Computed values

r2SCAN run on MnPt2 (space group I4_1/amd) finished: total spin moment = 0.00 μB/formula unit
r2SCAN run on CuGaCr4S8 (space group F-43m) finished: magnetic moment = 0.00 μB per formula unit
r2SCAN run on YCrN2 (space group R-3m) finished: total spin moment per formula unit = 0.00 μB
LDA run on CuNiO2 (space group C2/m) (remark: other calculations of this phase find no net moment) finished: net moment per formula unit = 0.97 μB
PBE run on Nb7Co6 (space group R-3m) finished: magnetic moment = 0.00 μB/formula unit
r2SCAN run on Bi4GeS8 (space group F-43m) finished: net moment = 0.00 μB per formula unit
r2SCAN+U+rVV10 run on MnInSnCl5 (space group C2/c) finished: net magnetic moment = 0.00 μB/formula unit
r2SCAN+rVV10 run on Mn2CrO6 (space group P4_2/mnm) finished: total spin moment = 0.00 μB per formula unit